Computed values

- Sb2(HPO3)3 (P-1): r2SCAN shifted to the HSE06 gap absorption threshold for vertical transitions at α = 1 μm⁻¹ 5.33 eV, theoretical absorption edge offset above E_g 0.11 eV, absorption threshold for vertical transitions at α = 10 μm⁻¹ 5.47 eV, α at 589 nm (direct transitions only) 0.00 per μm, photovoltaic efficiency limit of a 0.5 μm film from direct optical transitions 0.0 %
- GaCrTeO₆ (P4₂nm): r2SCAN+U E_hull 0.0 meV atom⁻¹, ρ 6.12 g/cm^3, DFT+SOC formation energy -1.832 eV per atom
- Y₃OsZn₂ (P4/mmm): optB88-vdW V/N 21.8 Å3/atom
- Al6NP4As (P3m1): sX-LDA theoretical band-gap energy 0.55 eV
- LaGaN₂ (P4/nmm): r²SCAN V/N 13.8 Å3/atom
- hydrophilite (CaCl₂): r²SCAN r2SCAN gap without SOC 6.07 eV [lab value: band gap 10.5 eV (single crystal, XPS and quantum yield)]
- Cs₃BaBiZrTe₃ (P2₁/c), temperature: 300: Boltzmann equation in r2SCAN directionally averaged lattice thermal conductivity κ_L at 300 K from the r2SCAN phonon BTE 0.20 W/m-K, lattice thermal conductivity along the least conductive direction at 300 K (BTE, r2SCAN) 0.17 W/m-K, ratio of κ_L in the most conductive direction to that in the least conductive at 300 K (Boltzmann transport, r²SCAN) 1.30, mean relative phonon linewidth at 300 K (r2SCAN) 4.7 %, r2SCAN coherence fraction κ_C/(κ_P + κ_C) at 300 K 53 %
- Bi4As2S3 (P-3m1), holes: HSE06 + SOC peak τ-scaled power factor σS²/τ at 300 K 16 ×10¹⁰ W/(m K² s)
- LaMo₂O₇F (P2/c): r²SCAN strongest IR peak position 527 cm⁻¹, IR intensity of the most intense mode 3989 km/mol, sum of IR intensities 10822 km/mol, maximum polar-mode LO frequency ω_LO 1001 cm⁻¹
- In2GeSe4 (C2/m), electrons: HSE06 + SOC peak τ-scaled power factor σS²/τ at 300 K 11 ×10¹⁰ W/(m K² s), peak τ-scaled power factor σS²/τ at 600 K 30 ×10¹⁰ W/(m K² s), peak τ-scaled power factor σS²/τ at 900 K 51 ×10¹⁰ W/(m K² s)
- La₃Cu₂CoO₉ (P3̄m1): HSE06 theoretical band-gap energy 0.00 eV
- Na₂Fe(AsO₄)(CO₃) (P2₁/m): r2SCAN+U total magnetic moment per atom 0.00 μB/atom
- SrTiInSi2 (Pmn21): r²SCAN theoretical band-gap energy 0.00 eV
- HoSeF (Pnma): r²SCAN ⟨V_Bader⟩(Ho) 14.6 Å³, ⟨V_Bader⟩(Se) 35.4 Å³, ⟨V_Bader⟩(F) 13.0 Å³
- HfSiO₄ (I4₁/amd), oxygen–hafnium divacancy (Vac_O–Vac_Hf): r²SCAN (remark: the host may rearrange around v_Hf–v_O(+3); v_Hf–v_O(+3) may not be converged; the host may rearrange around v_Hf–v_O(+2)) (3+/2+) charge transition level above the VBM -0.22 eV
- cubic FeS₂, (100) surface, outermost layer S, subsurface Fe: r²SCAN shift of the outer S atoms toward the vacuum, relative to the slab midplane -0.02 Å